Simulation summary

[r²SCAN] Ga4TiO8 (space group C2/m): elastic constant (C44) = 66.8 GPa, elastic constant (C55) = 66.8 GPa, elastic constant (C66) = 96.9 GPa, elastic constant (C15) = -26.2 GPa, elastic constant (C25) = -16.7 GPa, elastic constant (C35) = -15.0 GPa
[r²SCAN] FeAlSi (space group I4mm): elastic constant (C11) = 233 GPa, elastic constant (C12) = 141 GPa, elastic constant (C13) = 115 GPa, elastic constant (C33) = 267 GPa, elastic constant (C44) = 169 GPa, elastic constant (C66) = 131 GPa
[r2SCAN+rVV10] C2H12FeN10O6 (space group P-1): elastic constant (C45) = -8.1 GPa, elastic constant (C46) = 0.7 GPa, elastic constant (C56) = 3.3 GPa
[r2SCAN+rVV10] C16H13N3 (space group P-1): elastic constant (C11) = 17.9 GPa, elastic constant (C12) = 5.4 GPa, elastic constant (C13) = 9.0 GPa, elastic constant (C22) = 32.6 GPa, elastic constant (C23) = 6.8 GPa, elastic constant (C33) = 29.8 GPa
[r²SCAN] Sc3CuZn (space group Cmcm): elastic constant (C44) = 56.7 GPa, elastic constant (C55) = 35.0 GPa, elastic constant (C66) = 54.3 GPa
[r²SCAN] U2PtC2 (space group I4/mmm): elastic constant (C11) = 231 GPa, elastic constant (C12) = 123 GPa, elastic constant (C13) = 89.2 GPa, elastic constant (C33) = 380 GPa, elastic constant (C44) = 56.1 GPa, elastic constant (C66) = 72.5 GPa
[r²SCAN] Lu2CoGe2 (space group C2/m): elastic constant (C44) = 68.1 GPa, elastic constant (C55) = 67.9 GPa, elastic constant (C66) = 65.9 GPa, elastic constant (C15) = -4.0 GPa, elastic constant (C25) = 9.8 GPa, elastic constant (C35) = 5.9 GPa
[r²SCAN] CaCo5Zn7 (space group Imm2): elastic constant (C44) = 18.3 GPa, elastic constant (C55) = 31.5 GPa, elastic constant (C66) = 37.9 GPa
[r2SCAN+U] BaMn2Fe4O11 (space group Cc): elastic constant (C44) = 73.8 GPa, elastic constant (C55) = 76.7 GPa, elastic constant (C66) = 105 GPa, elastic constant (C15) = -6.0 GPa, elastic constant (C25) = -2.0 GPa, elastic constant (C35) = -11.3 GPa
[r²SCAN] Ca2Pt6SnB (space group R-3m): elastic constant (C11) = 207 GPa, elastic constant (C12) = 77.7 GPa, elastic constant (C13) = 109 GPa, elastic constant (C33) = 206 GPa, elastic constant (C44) = 48.4 GPa, elastic constant (C14) = -16.2 GPa
[r²SCAN] NiPt4Au (space group P4/mmm): elastic constant (C11) = 381 GPa, elastic constant (C12) = 149 GPa, elastic constant (C13) = 194 GPa, elastic constant (C33) = 287 GPa, elastic constant (C44) = 63.2 GPa, elastic constant (C66) = 53.7 GPa
[r2SCAN+rVV10] Sc(NO3)2(OH)·3H2O (space group P-1): elastic constant (C44) = 15.1 GPa, elastic constant (C55) = 15.6 GPa, elastic constant (C66) = 9.9 GPa, elastic constant (C14) = -2.5 GPa, elastic constant (C15) = 5.1 GPa, elastic constant (C16) = 3.0 GPa
[r²SCAN] SrPt3 (space group R-3m): elastic constant (C11) = 229 GPa, elastic constant (C12) = 108 GPa, elastic constant (C13) = 104 GPa, elastic constant (C33) = 265 GPa, elastic constant (C44) = 60.8 GPa, elastic constant (C14) = 12.6 GPa
[r2SCAN+rVV10] C2H20CuLi2N6O22P6 (space group P-1): elastic constant (C11) = 36.0 GPa, elastic constant (C12) = 20.2 GPa, elastic constant (C13) = 25.6 GPa, elastic constant (C22) = 68.8 GPa, elastic constant (C23) = 41.6 GPa, elastic constant (C33) = 70.6 GPa
[r²SCAN] Er3Ir3Ga8 (space group Immm): elastic constant (C11) = 200 GPa, elastic constant (C12) = 75.6 GPa, elastic constant (C13) = 75.9 GPa, elastic constant (C22) = 167 GPa, elastic constant (C23) = 80.9 GPa, elastic constant (C33) = 191 GPa
[r²SCAN] La2RuRh4B4 (space group Fmmm): elastic constant (C11) = 375 GPa, elastic constant (C12) = 114 GPa, elastic constant (C13) = 104 GPa, elastic constant (C22) = 296 GPa, elastic constant (C23) = 133 GPa, elastic constant (C33) = 351 GPa